compound; space group; functional; formation energy [eV/atom]
CuHgUI6; No. 5; r²SCAN+rVV10; -0.6